Computed values

Calculations on the molybdenum selenide MoSe2 (No. 205) with HISS (remark: another spin order may be lower) yield a total spin moment of 2.01 μB/formula unit.
With r2SCAN+rVV10, we obtain for YGa intermetallic (No. 166) a total spin moment of 0.00 μB/formula unit.
With r2SCAN, we obtain for the potassium arsenide KAs (No. 19) a total spin moment of 0.00 μB/formula unit.
Calculations on the barium manganese molybdenum selenide Ba2MnMoSe6 (No. 87) with LDA (remark: not the ground state; doubtful) yield a total spin moment of 2.76 μB/formula unit.
Calculations on HfNi4Cu intermetallic (No. 160) with r2SCAN (remark: the magnetic order is undecided) yield a total spin moment of 0.21 μB/formula unit.
With PBE, we obtain for the rubidium nickel oxide Rb2NiO2 (No. 139) (remark: other calculations of this phase find no net moment) a total spin moment of 2.0 μB/formula unit.
With r2SCAN, we obtain for Pd5AlP (P4/mmm) a total spin moment of 0.00 μB/formula unit.
With r2SCAN, we obtain for W2Ta2SnZr12O36 (No. 5) a total spin moment of 0.00 μB/formula unit.